Crystal	Symmetry	Functional	Result
ordered Rb0.5K1.5NaP	P3m1, no. 156	DFT-PBEsol	conventional cell volume (8 atoms) 244.7 Å³
strontium plumbate	I4/mcm, no. 140	AM05	conventional cell volume 299.9 Å³; number of formula units Z 4; volume per atom 14.99 Å³
Cu3Ag2Ir	P2/m, no. 10	SevenNet-l3i5 (machine-learned potential)	conventional cell volume 86.52 Å³; number of formula units Z 1; volume per atom 14.42 Å³
Ti3B8O6N8	P2_1, no. 4	DFT (r2SCAN)	conventional cell volume 506.5 Å³; number of formula units Z 2
AgAl	C2/m, no. 12	DFT-PBEsol	conventional cell volume (20 atoms) 340.5 Å³
Pt3W5	Cmmm, no. 65	DFT (r2SCAN)	conventional cell volume 246.9 Å³; number of formula units Z 2
Os2Ru2ScDySi2C2	Amm2, no. 38	DFT (r2SCAN)	conventional cell volume (20 atoms) 292.8 Å³
C5H3I2N	Fmm2, no. 42	HSE06+D3(BJ)	conventional cell volume 693.4 Å³; number of formula units Z 4
Al5GaTi6	P2/m, no. 10	DFT (r2SCAN)	conventional cell volume (12 atoms) 192.0 Å³; volume per atom 16.00 Å³
Bi6Au2U	R-3m, no. 166	DFT (r2SCAN)	conventional cell volume (hexagonal axes) 873.2 Å³; number of atoms in the cell 27
CuYbGe	P6_3/mmc, no. 194	DFT (r2SCAN)	conventional cell volume 114.7 Å³; number of atoms in the cell 6
B5P2AsBiSb	P1, no. 1	DFT-PBEsol	conventional cell volume 145.1 Å³; number of atoms in the cell 10
α-stannous oxide	P4/nmm, no. 129	PBE+D3(BJ)	conventional cell volume (4 atoms) 69.95 Å³
In2CoSc3	P4/mmm, no. 123	HISS	conventional cell volume 122.6 Å³; number of formula units Z 1
LiZrSe2	P-3m1	DFT (r2SCAN)	conventional cell volume 80.91 Å³; number of formula units Z 1
lanthanum orthoferrite (LaFeO3)	-	r2SCAN+U	conventional cell volume 244.4 Å³; number of atoms in the cell 20